compound	symmetry	case	method	remark	result
orthorhombic Ta9VGe6	Amm2, orthorhombic	-	r2SCAN+SOC	-	D(E) averaged from about 0.4 eV below to about 0.4 eV above EF 0.476 states/eV per atom
ScSiTe3	P-31m	-	r2SCAN + SOC	The undoped crystal's own electrons and holes change the coefficient by 10 μV/K or more up to 10¹⁸ per cm³ at 600 K and up to 10¹⁹ at 900 K, and the second set's often at heavier doping and lower temperature too. Those values hang on the gap, and on giving electrons and holes the same relaxation time. r2SCAN usually makes a gap too narrow. HSE06 gives these bands a gap of 0.97 eV	S_undoped(300 K) 255 uV/K; S_undoped(600 K) 120 uV/K; S_undoped(900 K) 73 uV/K
rhombohedral BaNiCuZn	R3m, rhombohedral	-	r²SCAN	-	real relative permittivity (n² − k²) at 633 nm -6.2; ε2 at 633 nm 13
I-42d CuInSe2(110) on I-42d CdSnP2(110)	-	-	r2SCAN+rVV10 with HSE06 band edges	not checked against measurements	VBM of CuInSe2 relative to CdSnP2 0.10 eV; CBM of CuInSe2 relative to CdSnP2 -0.36 eV
orthorhombic InAm2SbO7	Imma, orthorhombic	-	r²SCAN	-	shortest Sb–O bond length 1.98 Å; shortest In–O bond length 2.15 Å; shortest Am–O bond length 2.26 Å
tetragonal YRhPtSi2	P4/nmm, tetragonal	(001) face, top layer Y, then Pt	r²SCAN	-	electron work function 2.80 eV
monoclinic Sr3ZnSi2	P2_1/c, monoclinic	-	HSE	-	theoretical smallest direct gap 1.03 eV; theoretical band gap with SOC 1.03 eV
Rb2AgSbS4	P21/c	-	r2SCAN+rVV10 shifted to the HSE06 gap	-	theoretical E_onset − Eg 0.10 eV; photon energy hν at the 10 per micron onset of direct absorption 3.05 eV; optical absorption coefficient for vertical transitions at a wavelength of 589 nm 0.00 per μm; theoretical maximum power conversion efficiency of a 0.5 μm thick solar cell from direct absorption 8.6 %